First-principles data

Q: What does PBE give for Al2In3P3As2 (space group Cm)?
A: The average distance d_avg from Al to the 4 nearest atoms is 2.449 Å.